Computed values

## Ni2Ga2Al [P-3m1, No. 164]
SOGGA results
cell volume (5 atoms): 66.65 Å³
volume per atom: 13.33 Å³

## MgRh2Al [P4/mmm, No. 123]
BEEF-vdW results
unit cell volume (Z = 1): 57.32 Å³

## Cd4SSeTe2 [Pm, No. 6]
PBE results
cell volume: 255.6 Å³
number of formula units Z: 1
volume per atom: 31.94 Å³

## Ca8Pt2Si [Cm, No. 8]
r2SCAN results
unit-cell volume: 661.3 Å³
number of formula units Z: 2

## ScTaNi2Sn2 [P-4m2, No. 115]
r2SCAN results
cell volume V: 219.1 Å³
number of atoms in the cell: 12

## Sr2ZnBi2 [Cmc21]
SevenNet-l3i5+D3(BJ) (machine-learned potential) results
remark: doubtful: it relaxed to a cell whose proportions differ from the given one's by over 8%
unit cell volume (Z = 4): 643.3 Å³

## GeSiO4 [Cmmm, No. 65]
r2SCAN results
cell volume: 102.6 Å³
number of formula units Z: 2

## CuVO(SeO3)2 [P21/c, No. 14]
r2SCAN+U results
cell volume (44 atoms): 599.3 Å³